tetragonal IrNi4 [I4/m], (100) slab, 8.4 Å thick
functional: PBEsol+DMFT
electronic specific heat coefficient Cel/T: 55.35 mJ/(mol K²)

rhombohedral SrCoNi2 [R-3m]
functional: PBEsol+DMFT
electronic specific heat coefficient Cel/T: 147.72 mJ/(mol K²)

Hf2Nb4C3 [C2/m]
functional: PBEsol+DMFT
electronic specific heat coefficient Cel/T: 7.731 mJ/(mol K²)

tetragonal CaNiRuGe2 [I-4m2]
functional: PBEsol+DMFT
electronic specific heat coefficient Cel/T: 4.720 mJ/(mol K²)

orthorhombic Fe4Co3NiB4 [Amm2]
functional: PBEsol+DMFT
electronic specific heat coefficient Cel/T: 133.6 mJ/(mol K²)

rhombohedral CoPd3 [R-3m], pressure: 5 GPa
functional: PBEsol+DMFT
electronic specific heat coefficient Cel/T: 93.76 mJ/(mol K²)

tetragonal TiZnBi [I4/mmm], under +5.4% shear between [110] and [001]
functional: PBEsol+DMFT
electronic specific heat coefficient Cel/T: 7.575 mJ/(mol K²)

tetragonal HfMoN [P4/nmm]
functional: PBEsol+DMFT
electronic specific heat coefficient Cel/T: 2.613 mJ/(mol K²)

CaRuO3 [Pnma]
functional: PBEsol+DMFT
electronic specific heat coefficient Cel/T: 39.150 mJ/(mol K²)
experiment: Sommerfeld coefficient = 84 mJ/(mol K²) (fit between 3 and 10 K)

TaVW2 [Fm-3m]
functional: PBEsol+DMFT
electronic specific heat coefficient Cel/T: 8.568 mJ/(mol K²)

tetragonal SmCoSb2 [P4/nmm], (100) slab, 6.4 Å thick
functional: PBEsol+DMFT
electronic specific heat coefficient Cel/T: 9.600 mJ/(mol K²)

tetragonal BaLaRu2O6 [P4/mmm], in the unit cell of BaLaFe2O6
functional: PBEsol+DMFT
electronic specific heat coefficient Cel/T: 37.83 mJ/(mol K²)